DFT results

MgInCl5 (#71) by HSE06 -> cell volume V (14 atoms) 384.2 Å³